First-principles data

- Ni7AuAl4 (space group Pm): r2SCAN conventional cell volume (Z = 1) 142.5 Å³
- CrCo (space group Pmma): MEAM (force field) conventional cell volume 45.38 Å³, number of atoms in the cell 4, volume per atom 11.34 Å³